According to r²SCAN+rVV10, RbTlPbTe3 (space group Cmcm) has a magnetization M of 0.00 μ_B/atom. At the r²SCAN level, rock-salt lithium bromide (space group Fm-3m, #225) shows a magnetization M of 0.00 μ_B/atom. According to r²SCAN, cobalt(IV) oxide (space group Pbcn, #60) has a magnetization M of 0.33 μ_B/atom. At the HSE level, Li2VO2 (space group P-3m1, #164) shows a magnetization M of 0.00 μ_B/atom. At the r²SCAN level, VNi2Pd4Pt3 (space group Pm, #6) shows a magnetization M of 0.15 μ_B/atom. At the r²SCAN+rVV10 level, TaBS (space group Cmcm, #63) shows a magnetization M of 0.00 μ_B/atom. According to r²SCAN, thallous iodide (space group Fm-3m, #225) has a magnetization M of 0.00 μ_B/atom. According to r²SCAN, half-Heusler LiMgBi (space group F-43m, #216) has a magnetization M of 0.00 μ_B/atom. According to r²SCAN+rVV10, Ba2Cd2I (space group P6_3/mmc, #194) has a magnetization M of 0.00 μ_B/atom. According to r²SCAN, beryllium carbonate (space group C222_1, #20) has a magnetization M of 0.00 μ_B/atom. According to r²SCAN, sodium yttrium sulfide (space group C2/m, #12) has a magnetization M of 0.00 μ_B/atom. At the GGA-PBE level, Ba2PbPtO6 (space group Fm-3m) shows a magnetization M of 0.06 μ_B/atom.